DFT-r2SCAN gives Li2MnGe [F-43m] a calculated direct gap Eg^dir of 0.52 eV.